Calculated properties

tetragonal NaCuC2 in P4/mmm, No. 123 by LDA+SOC (remark: without LO-TO splitting) => top zone-centre optical mode 1999 cm^-1
Ti5Si3(10-10)/Sc4C3(110) interface by r2SCAN+rVV10 => minimum interfacial distance 2.02 Å
Mn3Sb(PO4)4 in Pm by r2SCAN+U => Bader partial charge averaged over Mn sites 1.73 e, Bader partial charge averaged over Sb sites 3.12 e, Bader partial charge averaged over P sites 3.86 e, Bader partial charge averaged over O sites -1.48 e
Pd2CuIn in Fm-3m by DFT (PBEsol) => formation enthalpy -0.39 eV atom⁻¹
monoclinic Ca3Cu2Ga4 in C2/m, No. 12 by DFT (r2SCAN) => formation enthalpy -0.44 eV atom⁻¹
hexagonal SrPdO3 in P63mc, No. 186 by DFT (r2SCAN) => EFG tensor eigenvalue Vzz for Sr 2.52 ×10²¹ V/m², Sr-site field-gradient asymmetry parameter 0.00, magnitude of the Sr quadrupole coupling constant 18.6 MHz, highest zero-field quadrupole resonance frequency of the Sr nuclei 3.10 MHz, EFG tensor eigenvalue Vzz for O -12.8 ×10²¹ V/m², O-site field-gradient asymmetry parameter 0.21
triclinic C22H24N4O8 in P-1, No. 2 by r2SCAN+rVV10 shifted to the HSE06 gap => calculated absorption edge offset above Eg 0.29 eV, threshold energy for direct absorption of 10 per micrometer 3.30 eV, absorption coefficient at 589 nm from direct transitions 0.00 per μm, ideal solar cell efficiency for a 0.5 μm thick absorber with direct absorption only 7.6 %
TlSnI3 in Cmcm by HSE06 with spin-orbit coupling where it matters, at 300 K => electron density-of-states effective mass (HSE06) 0.39 m₀